Computed values

At the GGA-PBE level, Fe3NiP4 in Cm (remark: another spin order may be lower) shows a magnetic moment per formula unit of 1.40 μB.
According to r²SCAN, La$_{2}$HfZrTa$_{2}$O$_{12}$ in Pc, No. 7 has a magnetic moment per formula unit of 0.00 μB.
At the HSE level, LiFePb$_{2}$O$_{6}$ in R3, No. 146 (remark: doubtful: the run may have ended in a false, metastable or unconverged electronic or spin state; another spin order may be lower) shows a magnetic moment per formula unit of 1.00 μB.
According to GGA-PBE, LuMgNiAl$_{3}$ in Cmcm, No. 63 has a magnetic moment per formula unit of 0.00 μB.